Calculated properties

r2SCAN gives BaAgF6 [P-1] a ⟨μ_spin(Ag)⟩ including induced moments of 1 μ_B.
r2SCAN+rVV10 gives C16H26Cl2CoN2O2 [P-1] a ⟨μ_spin(Co)⟩ including induced moments of 3 μ_B.
r2SCAN predicts that Zr3Fe2Zn3 [P-62m] has a ⟨μ_spin(Fe)⟩ including induced moments of 1.58 μ_B.
r2SCAN+U gives monoclinic Ba₂Ni(PO₄)₂ [P2₁/c, monoclinic] a ⟨μ_spin(Ni)⟩ including induced moments of 2 μ_B.
r2SCAN predicts that tetragonal Sr₂SmCu₂NbO₈ [I4/mcm, tetragonal] has a ⟨μ_spin(Cu)⟩ including induced moments of 0.63 μ_B.
r2SCAN+U gives orthorhombic MnAl₂TeO₈ [Cmmm, orthorhombic] a ⟨μ_spin(Mn)⟩ including induced moments of 3 μ_B.
r2SCAN+U predicts that monoclinic ZnGaVO₄ [C2/m, monoclinic] (remark: Some of its fitted couplings may be false, so none of these values can be relied on) has a ⟨μ_spin(V)⟩ including induced moments of 2 μ_B.
r2SCAN+U predicts that EuAgAs [P63/mmc] has a ⟨μ_spin(Eu)⟩ including induced moments of 6.99 μ_B.
r2SCAN predicts that Ruddlesden-Popper Sr₃Fe₂O₆ [I4/mmm, tetragonal] has a ⟨μ_spin(Fe)⟩ including induced moments of 4.68 μ_B.
r2SCAN+U+rVV10 predicts that TlVAsI6 [P312] has a ⟨μ_spin(V)⟩ including induced moments of 3 μ_B.
r2SCAN gives orthorhombic Sr₂MnTiO₅ [Ima2, orthorhombic] a ⟨μ_spin(Mn)⟩ including induced moments of 4.92 μ_B.
r2SCAN predicts that trigonal Ti₆NbMo₂ [P-3m1, trigonal] has a ⟨μ_spin(Nb)⟩ including induced moments of 0.29 μ_B.
r2SCAN gives tetragonal Ti₂AuIn [P4/mmm, tetragonal] a ⟨μ_spin(Ti)⟩ including induced moments of 1.03 μ_B.
r2SCAN predicts that CaYNiO4 [I4mm] has a ⟨μ_spin(Ni)⟩ including induced moments of 1 μ_B.
r2SCAN gives orthorhombic Hf₂Co₂Ga [Immm, orthorhombic] a ⟨μ_spin(Co)⟩ including induced moments of 0.78 μ_B.
r2SCAN+U gives monoclinic BiCoSnO₅ [C2/c, monoclinic] a ⟨μ_spin(Co)⟩ including induced moments of 4 μ_B.